First-principles data

## Cs3Sn2(SO4)2Cl3 (C2/m)
r2SCAN results
average electron effective mass: 1.60 m0

## Ta$_3$W$_2$Mo (Cmm2)
MACE-MPA-0 (machine-learned potential) results
average volume per atom: 17.0 Å3/atom

## GaAl7As4Sb4 (R3m), neutral As vacancy (site 1 of 4), 48-atom cell, from the pure elements
PBEsol results
energy of formation: 3.94 eV

## chalcopyrite AgAlS$_2$
r2SCAN results
low-frequency dielectric constant: 7.6

## film of cubic TaN (100) on trigonal Er$_2$O$_2$Se (01$\bar{1}$1)
r²SCAN+rVV10 results
remark: this method failed a lab check: work of separation
work of separation per unit area: 1.30 J/m²

## Hf3ZrIr12 (P4/mmm)
r2SCAN results
average Bader volume of Hf: 10.8 Å3
average Bader volume of Zr: 10.9 Å3
average Bader volume of Ir: 16.9 Å3

## CoPuF$_6$ (R$\bar{3}$)
r²SCAN+U shifted to the HSE06 gap results
refractive index in the long-wavelength limit: 1.61
ε$_∞$: 2.60
RI at 589 nm: 1.67
static electronic birefringence: 0.055
refractive-index anisotropy at 589 nm: 0.081
direct absorption onset at α = 1 μm⁻¹: 2.48 eV

## YZnIn (P$\bar{6}$m2)
r2SCAN results
spin polarisation P(E$_F$): -10 %

## IrV$_3$O$_9$(001) (C2/c), terminated by a half layer of IrO, with O beneath
r²SCAN+U results
energy separation of unfilled surface states below the conduction-band bottom: 0.67 eV
azimuthally averaged tensile surface stress: -0.1 N/m

## Mg$_2$SiO$_4$ (Fd$\bar{3}$m), +3% axial strain along [111] at fixed cross-section
DD-RSH-CAM results
calculated energy gap: 8.71 eV
measured: unstrained Mg2SiO4 (forsterite, Pnma): band gap = 8.8 eV

## rhombohedral NiSiF₆ (No. 148), at T = 300 K
r²SCAN+U results
Λ$_{median}$ of heat-carrying phonons: 36 nm
median v$_g$ of heat-carrying phonons: 3.6 km s⁻¹
median lifetime of heat-carrying phonons: 9.5 ps

## Ac2GaAlO6 (Fm-3m)
HSE06 results
calculated energy gap: 5.54 eV

## CaYCu$_2$Ga (Imm2)
PBEsol results
B$_0$: 73 GPa

## B7N3Sb2As2 (P1)
r2SCAN results
remark: doubtful
average electron effective mass: 0.39 m0

## CaPtGeSi$_2$ (I4mm)
r2SCAN results
average volume per atom: 18.4 Å3/atom

## Sc2GaSb (Cmcm)
HSE06 results
calculated energy gap: 0.00 eV

## Rb$_2$AcPuTe$_4$ (P2/m)
HSE06 results
calculated lowest direct bandgap: 2.27 eV

## PN$_4$H$_8$At (P4/nbm)
r²SCAN+rVV10 results
E_above_hull: 12 meV per atom
crystal density: 2.87 g/cm³
formation energy per atom including spin-orbit coupling: -0.419 eV/atom

## PbSnBr$_4$ (C2/m)
r²SCAN shifted to the HSE06 gap+SOC results
RI (589 nm, ⊥ bc plane): 2.38
refractive index along the b axis at 589 nm: 2.49
RI at 589 nm (along c): 2.50

## GaS (R$\bar{3}$m)
HSE06+D3 results
lowest Γ-point phonon frequency excluding acoustic modes (imaginary reported as negative): 75.77 1/cm

## film of orthorhombic Ni$_2$Si (001) on ε-GaSe (0001)
r²SCAN+rVV10 results
shortest interfacial contact distance: 2.40 Å
potential step due to the interface dipole: 0.48 eV

## 1L-ZrS$_3$ on a Ni (111) electrode
r²SCAN+rVV10 results
remark: the sheet didn't stay whole
work of adhesion W$_{adh}$ for rigid separation: 2.37 J/m²
out-of-plane spacing between the 2D layer and the electrode: 1.86 Å
contact work function: 5.03 eV
ΔE$_{vac}$ on adding the sheet: -0.138 eV

## CaMg$_5$As$_4$ (P$\bar{3}$m1)
r2SCAN results
formation energy: -0.95 eV/atom

## La$_5$NS$_4$(110) (I4/mmm), 8.6 Å thick film
r2SCAN results
density of states within about 0.2 eV of the Fermi energy: 0.349 states/eV per atom

## FrGdMnSe$_3$ (Cmcm)
r²SCAN+rVV10 shifted to the HSE06 gap results
refractive index in the long-wavelength limit: 2.27
ε$_∞$: 5.15
RI at 589 nm: 2.41
static electronic birefringence: 0.161
refractive-index anisotropy at 589 nm: 0.230
ν$_d$: 11

## CsRb$_2$CdF$_6$ (P$\bar{1}$)
r2SCAN results
average spin moment m$_s$ per Cd site including the moments it induces: 0.32 Bohr magnetons

## Ag$_2$HgSe$_2$ (C2/m)
r²SCAN+rVV10 results
B$_0$: 30 GPa

## SnSi7 (Cmm2)
GFN1-xTB (tight binding) results
remark: doubtful: the gap is so narrow that the bands may be crossed or inverted
calculated energy gap: 0.07 eV

## CsLa(CO$_3$)$_2$ (C2/c)
r2SCAN results
E_above_hull: 7 meV per atom
cohesive energy: 6.00 eV/atom
crystal density: 4.11 g/cm³

## Mg$_3$MoN$_4$(100) (P$\bar{1}$)
r2SCAN results
surface formation energy: 1.05 J/m²

## Y$_5$Ni$_2$Ge (I4/mcm)
r2SCAN results
d$_{NN}$(Ni–Ni): 2.69 Å
first-neighbor distance r(Y–Ni): 2.86 Å
first-neighbor distance r(Y–Ge): 3.17 Å

## NaCa$_2$InF$_8$ (Pmmm)
r2SCAN results
electric field gradient V$_{zz}$ at Na: -0.96 ×10²¹ V/m²
asymmetry parameter η of the Na EFG tensor: 0.56
magnitude of e²qQ/h at the Na site: 2.41 MHz
highest-frequency Na NQR line: 1.27 MHz
electric field gradient V$_{zz}$ at Ca: 1.31 ×10²¹ V/m²
asymmetry parameter η of the Ca EFG tensor: 0.39